DFT (r2SCAN) gives IrK₄H₆ in Im3̄m an energy above the convex hull of 68 meV/atom, an E_coh per atom of 2.59 eV per atom, an electronic DOS g(EF) of 0.21 per eV per atom, a band-structure Sommerfeld coefficient γ_band of 5.5 mJ/(mol K²), a D_calc of 2.40 g cm⁻³ and a formation enthalpy with spin-orbit coupling of -0.356 eV per atom. DFT (r2SCAN) predicts that Ga₄CuRhY₂ in Amm2 has an energy above the convex hull of 9 meV/atom, an E_coh per atom of 4.34 eV per atom, an electronic DOS g(EF) of 0.38 per eV per atom, a band-structure Sommerfeld coefficient γ_band of 7.12 mJ/(mol K²) and a D_calc of 7.26 g cm⁻³. PBEsol+DMFT predicts that Ag₂Pt₅V in I4/mmm has a Sommerfeld coefficient γ of 22.800 mJ/(mol K²). PBEsol+DMFT predicts that Ru₂ZrN₃ in P4/mmm has a Sommerfeld coefficient γ of 17.358 mJ/(mol K²). r2SCAN+rVV10 predicts that GdI in R3̄m has an energy above the convex hull of 29 meV/atom, an E_coh per atom of 3.99 eV per atom, an electronic DOS g(EF) of 0.20 per eV per atom, a band-structure Sommerfeld coefficient γ_band of 0.92 mJ/(mol K²), a D_calc of 6.56 g cm⁻³ and a formation enthalpy with spin-orbit coupling of -1.110 eV per atom. DFT (r2SCAN) predicts that La2IrAgGe4 in Amm2 has an energy above the convex hull of 39 meV/atom, an E_coh per atom of 4.89 eV per atom, an electronic DOS g(EF) of 0.31 per eV per atom, a band-structure Sommerfeld coefficient γ_band of 5.92 mJ/(mol K²), a D_calc of 8.35 g cm⁻³ and a formation enthalpy with spin-orbit coupling of -0.719 eV per atom. DFT (r2SCAN) predicts that MoV₁₄Ti in Cmmm has an energy above the convex hull of 29 meV/atom, an E_coh per atom of 4.74 eV per atom, an electronic DOS g(EF) of 1.29 per eV per atom, a band-structure Sommerfeld coefficient γ_band of 48.6 mJ/(mol K²) and a D_calc of 6.42 g cm⁻³. DFT (r2SCAN) gives 3C-SiC in F4̄3m an isotropically averaged linear thermal expansion coefficient (TEC) at 300 K of 2.341 ppm/°C, an average Grüneisen parameter at 300 K of 0.747, a Cp (300 K) of 26.62 J/(mol K) and an entropy at 298.15 K of 16.070 J/(mol K). Experiment gives it a linear thermal expansion coefficient of 4.2 10⁻⁶/K (3C), a heat capacity of 27.6 J/(mol K) (β, 298 K, whisker) and a standard entropy of 16.61 J/(mol K) (cubic, beta, 298.15 K). Experiment gives SiC (phase not stated) a Grüneisen parameter of 0.76 (high-temperature value, thermal expansion). PBEsol+DMFT gives GdNb2Al4 in I4/mmm a Sommerfeld coefficient γ of 10.318 mJ/(mol K²). r2SCAN+DMFT at 600 K with a fixed double counting predicts that MnTi₄Sb₂ in I4/mcm has a magnetic-ion character at the poorer band edge in DMFT, set to 0 if gapless or if a wide band determines the gap of 0.00 % and an electronic heat capacity coefficient by DMFT of 24.22 mJ/(mol K²). PBEsol+DMFT predicts that NiPtCo₂ in P4/mmm (-2.4% (001) biaxial strain, out-of-plane dimension fixed) has a Sommerfeld coefficient γ of 78.80 mJ/(mol K²). DFT (r2SCAN) predicts that Bi₂PtPd₈ in Immm has an energy above the convex hull of 21 meV/atom, an E_coh per atom of 4.09 eV per atom, an electronic DOS g(EF) of 0.67 per eV per atom, a band-structure Sommerfeld coefficient γ_band of 17.3 mJ/(mol K²), a D_calc of 12.81 g cm⁻³ and a formation enthalpy with spin-orbit coupling of -0.133 eV per atom. PBEsol+DMFT predicts that the (010) surface of Ni₄Ru in Immm (5.3 Å thick film) has a Sommerfeld coefficient γ of 54.60 mJ/(mol K²). DFT (r2SCAN) predicts that AuCuNa₄As₂ in C2/m has a CV,m at 50 K of 76.8 J/(mol K), a CV,m at 100 K of 144.8 J/(mol K), a CV,m at 200 K of 182.4 J/(mol K), a CV,m at 298 K of 191.2 J/(mol K), a CV,m at 600 K of 197.6 J/(mol K) and a CV,m at 1000 K of 199.2 J/(mol K). PBEsol+DMFT gives Al₂WTi₂ in C2/m a Sommerfeld coefficient γ of 10.730 mJ/(mol K²). r2SCAN+U predicts that Sr7CaCoFe7O24 in R3m has an energy above the convex hull of 21 meV/atom, an electronic DOS g(EF) of 0.11 per eV per atom, a band-structure Sommerfeld coefficient γ_band of 10.4 mJ/(mol K²) and a D_calc of 5.48 g cm⁻³. DFT (r2SCAN) gives In₂Ag₂Hf₃ in C2/m an energy above the convex hull of 80 meV/atom, an E_coh per atom of 4.33 eV per atom, an electronic DOS g(EF) of 0.50 per eV per atom, a band-structure Sommerfeld coefficient γ_band of 8.19 mJ/(mol K²), a D_calc of 11.39 g cm⁻³ and a formation enthalpy with spin-orbit coupling of -0.100 eV per atom. DFT (r2SCAN) gives BaAg2Sn2 in I4/mmm a mass-specific heat capacity at 300 K of 0.215 J/g·K and a molar electronic heat capacity Ce of 1.5 J/(mol K). PET-OMAD-S (machine-learned potential) predicts that K4CdP2 in R-3m has an isotropically averaged linear thermal expansion coefficient (TEC) at 300 K of 31.32 ppm/°C, a basal-plane linear expansion coefficient α⊥ at 300 K of 33.32 ppm/°C, a linear expansion coefficient α∥c at 300 K of 27.33 ppm/°C, an average Grüneisen parameter at 300 K of 1.351, a Cp (300 K) of 174.65 J/(mol K) and an entropy at 298.15 K of 302.68 J/(mol K). PBEsol+DMFT predicts that AuRuTa₄ in P4/mmm has a Sommerfeld coefficient γ of 15.912 mJ/(mol K²). r2SCAN+U gives VO2 in C2/m a S_vib at 50 K of 1.2 J/(mol K), a S_vib at 100 K of 7.8 J/(mol K), a S_vib at 200 K of 27.3 J/(mol K), a S_vib at 298 K of 46.2 J/(mol K), a S_vib at 600 K of 89.4 J/(mol K) and a S_vib at 1000 K of 125.4 J/(mol K). Experimentally, V2O4 (lenoblite) has a standard entropy of 102.93 J/(mol K) (298 K). PET-OMAD-S (machine-learned potential) predicts that WCuAl2 in P4/mmm has a lowest optical-branch frequency at the BZ center (negative for an imaginary mode) of 146.8 cm^-1, an isotropically averaged linear thermal expansion coefficient (TEC) at 300 K of 15.56 ppm/°C, an average Grüneisen parameter at 300 K of 2.716, a Cp (300 K) of 93.44 J/(mol K) and an entropy at 298.15 K of 114.16 J/(mol K). PBEsol, harmonic predicts that δ-HfN has a PBEsol first phonon gap edge ratio (upper/lower, 1 if gapless) of 2.73, a phonon zero-point energy (ZPE) with the PBEsol functional of 60.0 meV/atom and a vibrational contribution to the entropy at T = 298 K from DFT-PBEsol of 44.8 J/(mol K). In experiments on it, the standard entropy is 45.66 J/(mol K) (298 K). DFT (r2SCAN) predicts that Nb2Se in C2/m has a S_vib at 50 K of 6.6 J/(mol K), a S_vib at 100 K of 28.5 J/(mol K), a S_vib at 200 K of 67.8 J/(mol K), a S_vib at 298 K of 95.1 J/(mol K), a S_vib at 600 K of 145.8 J/(mol K) and a S_vib at 1000 K of 183.6 J/(mol K). DFT (r2SCAN) gives AuVZr₂ in P4/mmm an energy above the convex hull of 41 meV/atom, an E_coh per atom of 5.17 eV per atom, an electronic DOS g(EF) of 0.77 per eV per atom, a band-structure Sommerfeld coefficient γ_band of 7.28 mJ/(mol K²), a D_calc of 9.22 g cm⁻³ and a formation enthalpy with spin-orbit coupling of -0.319 eV per atom. PET-MAD, harmonic, at constant volume, on a structure that the potential relaxed and DFT didn't gives Nb₂SrO₅ in Cmmm a harmonic vibrational heat capacity at T = 298 K using a machine-learning force field (MLFF) of 161.6 J/(mol K). r2SCAN+rVV10 gives LaGaBiSb in C2221 an energy above the convex hull of 14 meV/atom, an E_coh per atom of 3.92 eV per atom, an electronic DOS g(EF) of 0.17 per eV per atom, a band-structure Sommerfeld coefficient γ_band of 1.60 mJ/(mol K²), a D_calc of 7.83 g cm⁻³ and a formation enthalpy with spin-orbit coupling of -0.761 eV per atom. DFT (r2SCAN) gives DyPtBi in F-43m (remark: 4f levels left out) an energy above the convex hull of 0.0 meV/atom, an electronic DOS g(EF) of 0.013 per eV per atom, a band-structure Sommerfeld coefficient γ_band of 0.09 mJ/(mol K²), a D_calc of 12.59 g cm⁻³ and a formation enthalpy with spin-orbit coupling of -1.136 eV per atom. r2SCAN+rVV10 gives Ca₂SrAs₂ in P3̄m1 a S_vib at 50 K of 21.5 J/(mol K), a S_vib at 100 K of 67.5 J/(mol K), a S_vib at 200 K of 138.0 J/(mol K), a S_vib at 298 K of 184.5 J/(mol K), a S_vib at 600 K of 269.5 J/(mol K) and a S_vib at 1000 K of 333.0 J/(mol K). DFT (r2SCAN) predicts that Ag₃BS₄ in Pmn2₁ has an energy above the convex hull of 96 meV/atom, an E_coh per atom of 3.48 eV per atom, an electronic DOS g(EF) of 0.69 per eV per atom, a band-structure Sommerfeld coefficient γ_band of 13.04 mJ/(mol K²) and a D_calc of 5.01 g cm⁻³. PBEsol+DMFT gives V₂O in P3̄m1 a Sommerfeld coefficient γ of 6.879 mJ/(mol K²). DFT (r2SCAN) gives Cu₅Sn₄ with 2 of 15 Cu atoms replaced by Pd and 2 of 12 Sn atoms by Zn a volume change relative to the constituent elements of -5.00 %, a ΔHf of -0.1145 eV/atom and a formation energy relative to competing phases of 0.0177 eV/atom.